First-principles data

1. rhombohedral CaIn2N2 (R-3m, no. 166): r2SCAN distance between the nearest indium and nitrogen atoms 2.25 Å, distance between the nearest calcium and nitrogen atoms 2.49 Å